DFT results

vdW-DF-cx run on ilmenite CdTiO3 (R-3) finished: ρ = 5.88 g/cm³, decomposition energy (negative if stable) = -25 meV per atom; vs measured: density = 5.8 g/cm³ (ilmenite)